Computed values

Within DFT-r2SCAN, Y2IrInC [P4/mmm] is found to have an unscreened Drude ħω_p of 5.11 eV, a lowest principal unscreened plasma frequency of 4.65 eV, a lowest plasmon energy of 7.51 eV, a percentage of solar radiation absorbed by an opaque slab of 43 %, a VLT (10 nm film) of 31 % and a bandwidth of hyperbolic dispersion of 0.00 eV.